DFT results

When AgAsSeO6 (P312) (at 300 K) is calculated with r2SCAN meta-GGA, the median speed (heat carriers along the best direction) is 2.5 km/s and the median lifetime (heat carriers along the best direction) is 2.6 ps.